First-principles data

- HgZnTe2 in R3m: Stillinger-Weber (force field) cell volume (hexagonal axes) 370.6 Å³, number of atoms in the cell 12